Al2 Cu1 Si1 Te6 (P1, triclinic) by r²SCAN+rVV10 → density 4.93 g/cm³, energy above competing phases 49 meV/atom, cohesive energy 3.42 eV/atom
NaInGe (P4/nmm) by HSE → computed band gap 0.00 eV
Ba3Ga2Ge4O14 (P321), holes by r²SCAN + spin-orbit coupling (remark: The holes are so heavy that they may hop rather than move in bands, which the calculation assumes) → Seebeck coefficient at 900 K (doping 1e+18 per cm³) 832 μV/K, Seebeck coefficient at 900 K (doping 1e+19 per cm³) 633 μV/K, Seebeck coefficient at 900 K (doping 1e+20 per cm³) 435 μV/K, Seebeck coefficient at 900 K (doping 1e+21 per cm³) 234 μV/K
As4 Be1 Cd1 Si2 (I-4, tetragonal) by DD-RSH-CAM with spin-orbit coupling → computed excess of the least direct gap over the band gap by DD-RSH-CAM 0.04 eV
Au3 Ga1 La2 (Pmm2, orthorhombic) by r²SCAN → states at the Fermi level 0.58 per eV per atom
S2 Se1 Te1 Zn4 (I-4, tetragonal), (100) biaxial strain, ε_∥ = +2%, ε_⊥ = 0 by r²SCAN → energy relative to the unstrained cell 7.801 meV/atom, mean in-plane stress, positive in tension 2.670 GPa
Pt1 Sc2 Si1 (P21/m, monoclinic) by r²SCAN → states at Fermi level with spin-orbit coupling 0.20 per eV per atom, cohesive energy with spin-orbit coupling 5.55 eV/atom
Al1 Re2 (I4/mmm, tetragonal) by r²SCAN → absorption of a small sphere in water (400 to 700 nm) 5.3 μm²/μm³, absorption of a small sphere in water (700 to 1350 nm) 4.1 μm²/μm³
Ba2 Mn1 O4 (Pnma, orthorhombic) by r²SCAN → computed band gap 0.81 eV
Ba2HgO3 (R-3m) by r²SCAN → mean Bader charge (Ba) 1.54 e, mean Bader charge (Hg) 0.77 e, mean Bader charge (O) -1.28 e
O9 P3 Ru1 (P-1, triclinic) by r²SCAN (remark: without LO-TO splitting) → highest zone-center phonon 1258 cm-1
F3 H2 N1 Zn2 (P21/m, monoclinic) by QSGW → least direct gap by QSGW 8.18 eV